First-principles data

GeVF$_{4}$ (space group Pmn2$_{1}$, no. 31) by HSE06 → size of the largest magnetic moment inside any vanadium atomic sphere 2.22 μ_B
Pb3As2Te2S4 (space group R-3m) by r²SCAN+rVV10 → energy above the hull (EAH) 37 meV per atom, atomisation energy per atom 3.34 eV per atom, D$_{calc}$ 6.72 g/cm3, E$_{form}$ (SOC) -0.297 eV per atom
Sr$_{3}$Ni$_{4}$Zn$_{2}$ (space group C2/m, no. 12) by r²SCAN → ε′(633 nm) -3.9, imaginary part of the dielectric function at 633 nm 14
LaGaTeSe (space group Pm) by PBEsol → formation energy per atom -1.2 eV per atom
In0.5Al0.5As0.0625P0.9375/GaAs on GaAs(110) by HSE06+SOC → hole barrier from In$_{0.5}$Al$_{0.5}$As$_{0.0625}$P$_{0.9375}$ into GaAs -0.687 eV, computed E$_{g}$(In$_{0.5}$Al$_{0.5}$As$_{0.0625}$P$_{0.9375}$) 2.115 eV, computed E$_{g}$(GaAs) 1.304 eV
P212121 As2O5(100) on C2/m Ga2O3(100) by r²SCAN+rVV10 → work of separation W$_{sep}$ 0.597 J m-2, minimum interfacial distance 1.47 Å, interface dipole Δ 1.26 eV
Ni$_{2}$PdGa$_{2}$ (space group P4/mbm, no. 127) by r²SCAN → optical absorption per unit volume of a small spherical particle in water between 400 and 700 nm 21 μm²/μm³, optical absorption per unit volume of a small spherical particle in water between 700 and 1350 nm 6.0 μm²/μm³
baddeleyite-type hafnium oxide, nearest-neighbor Ba$_\text{Hf}$–Ti$_\text{Hf}$ pair by HSE06 (remark: the host may rearrange around Ba_Hf–Ti_Hf(0)) → metastable acceptor ionization energy (0/-) 1.85 eV, metastable acceptor level (0/-) below E$_{c}$ 3.84 eV
V3ON (space group R-3), (0001) surface by r²SCAN → E$_{vac}$ − E$_{F}$ 4.8 eV
CePuO$_{5}$ (space group C2/c, no. 15) by r²SCAN → CBM effective mass 11.00 m0
SrLaMgTaO$_{6}$ (space group Pc, no. 7), F$_\text{O}$ center, site at 0.0 0.48 0.79, multiplicity 2, Wyckoff letter a by r²SCAN with HSE06 band edges (remark: further charges may be stable) → zero-phonon transition energy for hole capture by the q = 0 defect 4.90 eV, Franck-Condon shift d$_{FC}$ for capture of a hole by a center of charge 0 1.13 eV, average phonon energy for hole capture in charge state 0 66 meV, lower bound on the electron–phonon coupling strength (Huang–Rhys S) for hole capture at defect charge 0 17.0, classical activation energy for non-radiative capture of a hole by the defect with charge 0 3.14 eV, vertical emission energy for radiative hole capture by the 0 state 3.77 eV
Cu$_{2}$InSn$_{2}$ (space group C2/c, no. 15) by r²SCAN → absorptive part of the interband relative permittivity at 3 eV 7.6, absorptive part of the interband relative permittivity at 5 eV 4.4